Computed values

ScFeGa (No. 74) by r²SCAN → elastic constant (C11) 237 GPa, elastic constant (C12) 47.3 GPa, elastic constant (C13) 54.6 GPa, elastic constant (C22) 184 GPa, elastic constant (C23) 72.6 GPa, elastic constant (C33) 174 GPa
YSc₂HfS₆ (No. 146) by r²SCAN → sizes of spin moments (with spin-orbit coupling, Sc) 0.15 μB, net spin moment (with spin-orbit coupling) 0.91 μB per formula unit
La₄Bi₂SbN₂ (No. 12) by r2SCAN+rVV10 → interband ε2 (0.5 eV) 2.5, interband ε2 (0.75 eV) 5.2, interband ε2 (1 eV) 6.8, interband ε2 (1.25 eV) 6.1, interband ε2 (1.5 eV) 11, interband ε2 (2 eV) 16
NbCoGa₂ (No. 123) by HSE → volume 14 Å³ per atom
WFe₂₂B₆ (No. 216) by r²SCAN → states at the Fermi level per eV per atom of its element (W 5d) 0.52, states at the Fermi level per eV per atom of its element (Fe 3d) 0.61, states at the Fermi level per eV per atom of its element (B 2p) 0.20
(AsCl₄)(AsF₆) (No. 85) by r2SCAN+rVV10 → electron density of states mass 3.8 m_e, effective density of conduction states at 300 K 1.8e+20 per cm³, distance to the next conduction band 0.14 eV, hole mass 7.2 m_e, hole density of states mass 13 m_e, effective density of valence states at 300 K 1.2e+21 per cm³
Bi₂CuPdO₆ (No. 14) by r2SCAN+U → mean Bader charge (Bi) 1.96 e, mean Bader charge (Cu) 1.20 e, mean Bader charge (Pd) 1.44 e, mean Bader charge (O) -1.10 e
Ba₄AuAsO (No. 63) by r2SCAN+rVV10 → computed band gap with spin-orbit coupling 0.00 eV
CaLaPdZn (No. 38), (0 0 1) face, La termination above Pd and, on the other side, Ca termination above Zn by r²SCAN → mean surface energy 0.62 J/m², mean tensile surface stress averaged over directions 0.8 N/m
Sr₂GaGeP (No. 11), n-type carriers by r2SCAN + SOC (remark: The undoped crystal's own electrons and holes change the coefficient by 10 μV/K or more up to 10¹⁹ per cm³ at 300 K, up to 10²⁰ at 600 K and up to 10²⁰ at 900 K, and the second set's often at heavier doping and lower temperature too. Those values, of which some even have their sign reversed, hang on the gap, and on giving electrons and holes the same relaxation time. r2SCAN usually makes a gap too narrow. HSE06 gives these bands a gap of 0.39 eV) → Seebeck coefficient at 900 K (doping 1e+18 per cm³) 42 μV/K, Seebeck coefficient at 900 K (doping 1e+19 per cm³) 24 μV/K, Seebeck coefficient at 900 K (doping 1e+20 per cm³) -132 μV/K, Seebeck coefficient at 900 K (doping 1e+21 per cm³) -107 μV/K
Cu3V2F12·12H2O (P-1) by r2SCAN+U → mean Bader basin volume (Cu) 9.3 Å³, mean Bader basin volume (V) 7.8 Å³, mean Bader basin volume (O) 16.0 Å³, mean Bader basin volume (H) 1.6 Å³, mean Bader basin volume (F) 14.6 Å³
In₂Te (No. 12) by GGA-PBEsol → lowest optical phonon at the zone centre (negative if imaginary) 14.68 cm⁻¹
Sr₂NiV₁₁O₂₂ (No. 6) by HSE → computed least direct gap 1.49 eV
ordered CuTe₀.₅Se₀.₅S (No. 36) by r²SCAN → mean Bader basin volume (Cu) 14.2 Å³, mean Bader basin volume (Te) 28.2 Å³, mean Bader basin volume (Se) 28.9 Å³, mean Bader basin volume (S) 23.6 Å³
Hf₂TiRh₉ (No. 123) by r²SCAN → electrons per atom (filled shells, Hf 5d) 2.9, band centre from the Fermi level (filled shells, Hf 5d) -2.94 eV, electrons per atom (filled shells, Ti 3d) 2.7, band centre from the Fermi level (filled shells, Ti 3d) -2.33 eV, electrons per atom (filled shells, Rh 4d) 8.2, band centre from the Fermi level (filled shells, Rh 4d) -2.70 eV
Li4YPu3S8 (R-3m) by r2SCAN shifted to the HSE06 gap → refractive index at 589 nm (across c) 3.02, refractive index at 589 nm (along c) 2.48
RbGd₂CuTe₄ (No. 63) by r2SCAN+rVV10 → formation energy -1.3 eV per atom
C₅H₄O₂N₄ (No. 2) by r2SCAN+rVV10 → mean Bader basin volume (C) 6.7 Å³, mean Bader basin volume (H) 3.9 Å³, mean Bader basin volume (O) 17.3 Å³, mean Bader basin volume (N) 13.2 Å³
fcc RuH by r²SCAN → elastic constant (C11) 526 GPa, elastic constant (C12) 183 GPa, elastic constant (C44) 183 GPa
KCu₄S₃ (No. 123) by GGA-PBEsol → phonon-limited resistivity at 300 K 63 μΩ cm; vs experiment: resistivity = 244 μΩ cm (polycrystal, 298 K, conductivity, pressed pellet)
NaTlSe₂ (No. 160) by PET-OMat-S (machine-learned potential) → formation energy -0.5 eV per atom
Y₆Rh₅Zn (No. 71) by r²SCAN → elastic constant (C11) 154 GPa, elastic constant (C12) 82.4 GPa, elastic constant (C13) 80.3 GPa, elastic constant (C22) 156 GPa, elastic constant (C23) 80.0 GPa, elastic constant (C33) 158 GPa
SrPdCu₄ (No. 187) by r2SCAN+SOC → volume 16 Å³ per atom
ZrCuSn (P63mc), (11-20) surface, 4.4 Å film by r²SCAN → work function 4.2 eV